La3P2Se (Immm), on the lattice of La3P2S | HSE06 | lowest optical phonon at the zone centre (negative if imaginary): 93.85 cm⁻¹
cubic BAs, ε_[001] = +1.5%, uniaxial | r²SCAN | energy relative to the unstrained cell: 2.536 meV/atom | uniaxial stress, positive in tension: 3.974 GPa
Na3B20 (P2/m), F substituting for B (site 2 of 6), 1 in 40 | LDA (remark: doubtful: it includes the strain energy of another functional's geometry) | substitution energy: 0.37 eV
Pb3BeN2O (P4/mmm, #123) | MACE-MPA-0 (machine-learned potential) | energy of formation: -0.09 eV per atom
Ru3Zn2 (P-3m1, #164) | r²SCAN | net moment: 0.00 μB per atom
α-quartz SiO2 (P3221), C on O's site next to a vacancy of O | HSE06 (remark: C_O–v_O(-1) has rearranged away from the named sites) | net spin moment (charge -1): 1 μB
Ac2HfN2Se2 (I4/mmm, #139) | r²SCAN | mean electron mass: 0.36 electron masses
cubic CdS(110) grown on PtGeSe(010), coincidence cell 2 | r2SCAN+rVV10 | work of separation: 0.332 J/m² | shortest distance across: 2.27 Å | interface dipole: -0.343 eV
LuCuO2 (P63/mmc, #194) | PBEsol | bulk modulus: 134 GPa
Gd2TiO5 (P21/c) | r²SCAN | largest spin moment within a sphere: 6.85 μB | best other order less best altermagnet: -0.4 meV per magnetic atom
SrZr(PO4)2 (P-1), Ho on Sr's site, in the growth that favours it most | r2SCAN with HSE06 band edges (remark: further charges may be stable) | formation energy with Fermi level at valence band top (charge +1): -2.33 eV | formation energy with Fermi level at valence band top (charge 0): 2.35 eV
Na2Pa2Te5 (Cmce, #64) | r2SCAN+rVV10 | magnetisation: 0.084 T